Computed values

Crystal; Space group; Theory; Result
trigonal CrMoP₂; P-3m1; r2SCAN; cell volume V (4 atoms) 53.34 Å³
Ag3In5; Pmmm; r2SCAN; cell volume V (8 atoms) 175.2 Å³
orthorhombic Ti₃NbSi₄; Pmmm; PET-MAD-S 1.6 (machine-learned potential); "cell volume V 118.4 Å³; number of atoms in the cell 8"
rhombohedral ordered LiTa₀.₅Nb₀.₅O₃; R3; SevenNet-0 (machine-learned potential); "cell volume V (hexagonal axes) 329.7 Å³; number of atoms in the cell 30"
TiRu4Ge3; I4/mmm; HSE06; "cell volume V (16 atoms) 216.0 Å³; volume per atom 13.50 Å³"
tetragonal BeAg₂TiS₄; I-42m; TPSSh; "cell volume V (Z = 2) 326.3 Å³; volume per atom 20.39 Å³"
monoclinic In₂BiSe; C2/m; PET-MAD-S 1.6 (machine-learned potential); "cell volume V 223.2 Å³; number of formula units Z 2"
hexagonal titanium nitride (TiN); P6₃/mmc; PBEsol; "cell volume V 38.56 Å³; number of formula units Z 2; volume per atom 9.640 Å³"
monoclinic Ta₂W₂Ti; C2/m; HSE06; "cell volume V 167.7 Å³; number of atoms in the cell 10"
monoclinic Cs₄Au₃F₁₃; C2/m; r2SCAN; "cell volume V (Z = 2) 804.8 Å³; volume per atom 20.12 Å³"
hexagonal Sr₃PdAl₃Ge₂; P-62m; r2SCAN; "cell volume V (Z = 1) 207.6 Å³; volume per atom 23.06 Å³"
monoclinic Ag₂CdSnSTe₃; Cm; HSE12s; cell volume V (Z = 2) 504.6 Å³